1. CaAu6Zn [P4/mmm]: DFT-r2SCAN gold 5d occupation number per atom 9.8, Au 5d-band center vs. EF (occupied states) -4.61 eV, zinc 3d occupation number per atom 10, Zn 3d-band center vs. EF (occupied states) -7.71 eV
2. Ba3SnTa2O9 [P-3m1]: DFT-r2SCAN tantalum 5d occupation number per atom 2.4, centre of gravity of the occupied Ta 5d states with respect to the top of the valence band -5.53 eV, oxygen 2p occupation number per atom 5.0, centre of gravity of the occupied O 2p states with respect to the top of the valence band -4.18 eV
3. Au2InBi [Pm]: DFT-r2SCAN bismuth 6s occupation number per atom 1.9, Bi 6s-band center vs. EF (occupied states) -10.92 eV, bismuth 6p occupation number per atom 3.1, Bi 6p-band center vs. EF (occupied states) -3.48 eV
4. Ta2Se [C2/m]: DFT-r2SCAN tantalum 5d occupation number per atom 4.1, Ta 5d-band center vs. EF (occupied states) -2.65 eV, selenium 4p occupation number per atom 4.3, Se 4p-band center vs. EF (occupied states) -5.39 eV
5. Fe2PdPt3 [Fddd]: DFT-r2SCAN iron 3d occupation number per atom 6.4, Fe 3d-band center vs. EF (occupied states) -3.63 eV, palladium 4d occupation number per atom 9.3, Pd 4d-band center vs. EF (occupied states) -3.31 eV, platinum 5d occupation number per atom 9.0, Pt 5d-band center vs. EF (occupied states) -3.53 eV
6. CeRh2Sn2 [P4/nmm]: DFT-r2SCAN cerium 5d occupation number per atom 2.0, Ce 5d-band center vs. EF (occupied states) -2.33 eV, cerium 4f occupation number per atom 1.2, Ce 4f-band center vs. EF (occupied states) -0.42 eV, rhodium 4d occupation number per atom 8.5, Rh 4d-band center vs. EF (occupied states) -2.46 eV
7. UFeGa5 [P4/mmm]: DFT-r2SCAN uranium 6d occupation number per atom 3.2, U 6d-band center vs. EF (occupied states) -3.26 eV, uranium 5f occupation number per atom 2.9, U 5f-band center vs. EF (occupied states) -0.84 eV, iron 3d occupation number per atom 6.8, Fe 3d-band center vs. EF (occupied states) -2.40 eV
8. LaYIrO6 [P-31c]: DFT-r2SCAN lanthanum 5d occupation number per atom 1.0, centre of gravity of the occupied La 5d states with respect to the top of the valence band -3.12 eV, lanthanum 4f occupation number per atom 0.2, centre of gravity of the occupied La 4f states with respect to the top of the valence band -2.08 eV, yttrium 4d occupation number per atom 1.1, centre of gravity of the occupied Y 4d states with respect to the top of the valence band -3.19 eV
9. WMo2Te2Se4 [P3m1]: r2SCAN+rVV10 tellurium 5p occupation number per atom 4.0, centre of gravity of the occupied Te 5p states with respect to the top of the valence band -3.18 eV, selenium 4p occupation number per atom 4.2, centre of gravity of the occupied Se 4p states with respect to the top of the valence band -3.85 eV
10. CuHgF4 [I4/mcm]: r2SCAN+U copper 3d occupation number per atom 9.1, centre of gravity of the occupied Cu 3d states with respect to the top of the valence band -2.45 eV, mercury 5d occupation number per atom 9.9, centre of gravity of the occupied Hg 5d states with respect to the top of the valence band -3.42 eV, fluorine 2p occupation number per atom 5.7, centre of gravity of the occupied F 2p states with respect to the top of the valence band -2.55 eV
11. Y6GeTe2Se3 [C2/m]: r2SCAN+rVV10 yttrium 4d occupation number per atom 2.1, germanium 4s occupation number per atom 1.3, Ge 4s-band center vs. EF (occupied states) -8.74 eV, germanium 4p occupation number per atom 3.2, Ge 4p-band center vs. EF (occupied states) -2.25 eV, tellurium 5s occupation number per atom 1.6
12. SrMnGe2O6 [C2/c]: r2SCAN+U manganese 3d occupation number per atom 5.2, centre of gravity of the occupied Mn 3d states with respect to the top of the valence band -2.21 eV, germanium 4s occupation number per atom 0.5, centre of gravity of the occupied Ge 4s states with respect to the top of the valence band -8.79 eV, germanium 4p occupation number per atom 1.0, centre of gravity of the occupied Ge 4p states with respect to the top of the valence band -5.69 eV
13. Fr2LuAgF6 [Fm-3m]: DFT-r2SCAN silver 4d occupation number per atom 10, centre of gravity of the occupied Ag 4d states with respect to the top of the valence band -0.66 eV, lutetium 5d occupation number per atom 1.1, centre of gravity of the occupied Lu 5d states with respect to the top of the valence band -4.13 eV, lutetium 4f occupation number per atom 14, centre of gravity of the occupied Lu 4f states with respect to the top of the valence band -1.80 eV
14. Sr2MgZn2 [P4/mbm]: DFT-r2SCAN zinc 3d occupation number per atom 10, Zn 3d-band center vs. EF (occupied states) -7.39 eV
15. La2Pd4AuAl3 [P-4m2]: DFT-r2SCAN gold 5d occupation number per atom 9.6, Au 5d-band center vs. EF (occupied states) -4.76 eV, aluminum 3p occupation number per atom 2.0, Al 3p-band center vs. EF (occupied states) -2.73 eV
16. C8H14CuN4O8 [P21/c]: r2SCAN+rVV10 nitrogen 2p occupation number per atom 3.4, centre of gravity of the occupied N 2p states with respect to the top of the valence band -5.73 eV, hydrogen 1s occupation number per atom 0.5, centre of gravity of the occupied H 1s states with respect to the top of the valence band -7.31 eV
17. ScMo2 [Fd-3m]: DFT-r2SCAN scandium 3d occupation number per atom 1.7, Sc 3d-band center vs. EF (occupied states) -1.21 eV, molybdenum 4d occupation number per atom 5.3, Mo 4d-band center vs. EF (occupied states) -2.00 eV
18. CsSmMnSe3 [Cmcm]: r2SCAN+rVV10 cesium 5p occupation number per atom 6.0, centre of gravity of the occupied Cs 5p states with respect to the top of the valence band -7.95 eV, samarium 5d occupation number per atom 1.9, manganese 3d occupation number per atom 5.4, centre of gravity of the occupied Mn 3d states with respect to the top of the valence band -2.49 eV, selenium 4p occupation number per atom 4.9
19. UNpIr6 [P4/mmm]: DFT-r2SCAN uranium 6d occupation number per atom 3.4, U 6d-band center vs. EF (occupied states) -4.32 eV, uranium 5f occupation number per atom 2.8, U 5f-band center vs. EF (occupied states) -2.30 eV, neptunium 6d occupation number per atom 3.0, Np 6d-band center vs. EF (occupied states) -3.87 eV
20. Mn2GaO4 [P4122]: r2SCAN+U manganese 3d occupation number per atom 5.0, centre of gravity of the occupied Mn 3d states with respect to the top of the valence band -2.96 eV, gallium 4s occupation number per atom 0.5, centre of gravity of the occupied Ga 4s states with respect to the top of the valence band -6.67 eV, gallium 4p occupation number per atom 0.7, centre of gravity of the occupied Ga 4p states with respect to the top of the valence band -4.95 eV
21. YV6Sn2Ge4 [P6/mmm]: DFT-r2SCAN yttrium 4d occupation number per atom 2.4, Y 4d-band center vs. EF (occupied states) -2.71 eV, vanadium 3d occupation number per atom 4.0, V 3d-band center vs. EF (occupied states) -1.66 eV, tin 5s occupation number per atom 1.4, Sn 5s-band center vs. EF (occupied states) -7.73 eV
22. TiV4W3 [P4/mmm]: DFT-r2SCAN titanium 3d occupation number per atom 2.9, Ti 3d-band center vs. EF (occupied states) -1.48 eV, vanadium 3d occupation number per atom 3.9, V 3d-band center vs. EF (occupied states) -1.52 eV, tungsten 5d occupation number per atom 5.1, W 5d-band center vs. EF (occupied states) -2.14 eV
23. Sc2TiPt2In3 [Amm2]: DFT-r2SCAN indium 5s occupation number per atom 1.1, In 5s-band center vs. EF (occupied states) -6.01 eV, indium 5p occupation number per atom 2.4, In 5p-band center vs. EF (occupied states) -3.02 eV
24. EuRu2GeAs [I4mm]: DFT-r2SCAN europium 5d occupation number per atom 1.7, europium 4f occupation number per atom 6.8, Eu 4f-band center vs. EF (occupied states) -0.39 eV, ruthenium 4d occupation number per atom 7.4, Ru 4d-band center vs. EF (occupied states) -2.33 eV, germanium 4s occupation number per atom 1.3
25. Ba2Sc2Sn2O [I4/mmm]: DFT-r2SCAN tin 5p occupation number per atom 3.8, Sn 5p-band center vs. EF (occupied states) -1.73 eV, oxygen 2p occupation number per atom 5.1, O 2p-band center vs. EF (occupied states) -5.22 eV
26. C20H13ClO2S [P-1]: r2SCAN+rVV10 sulfur 3p occupation number per atom 2.7, centre of gravity of the occupied S 3p states with respect to the top of the valence band -5.48 eV, chlorine 3p occupation number per atom 5.1, centre of gravity of the occupied Cl 3p states with respect to the top of the valence band -3.56 eV
27. NiIr5Ga4 [P4/mmm]: DFT-r2SCAN nickel 3d occupation number per atom 8.6, Ni 3d-band center vs. EF (occupied states) -2.42 eV, iridium 5d occupation number per atom 8.1, Ir 5d-band center vs. EF (occupied states) -3.53 eV, gallium 4s occupation number per atom 1.0, Ga 4s-band center vs. EF (occupied states) -8.65 eV
28. Pa2Ir6B [Fm-3m]: DFT-r2SCAN boron 2p occupation number per atom 2.5, B 2p-band center vs. EF (occupied states) -5.95 eV
29. C14H10IN3O2 [P-1]: r2SCAN+rVV10 nitrogen 2p occupation number per atom 2.8, centre of gravity of the occupied N 2p states with respect to the top of the valence band -4.74 eV, iodine 5p occupation number per atom 4.9, centre of gravity of the occupied I 5p states with respect to the top of the valence band -1.43 eV
30. ScNi6As4 [P-6m2]: DFT-r2SCAN arsenic 4p occupation number per atom 3.8, As 4p-band center vs. EF (occupied states) -5.13 eV
31. HfRuPtZn [F-43m]: DFT-r2SCAN hafnium 5d occupation number per atom 3.1, Hf 5d-band center vs. EF (occupied states) -3.48 eV, ruthenium 4d occupation number per atom 7.6, Ru 4d-band center vs. EF (occupied states) -2.35 eV, platinum 5d occupation number per atom 8.9, Pt 5d-band center vs. EF (occupied states) -4.45 eV
32. Zr8Cu3Zn [P4/mmm]: DFT-r2SCAN zirconium 4d occupation number per atom 3.2, Zr 4d-band center vs. EF (occupied states) -1.69 eV, copper 3d occupation number per atom 9.7, Cu 3d-band center vs. EF (occupied states) -3.49 eV, zinc 3d occupation number per atom 9.9, Zn 3d-band center vs. EF (occupied states) -7.43 eV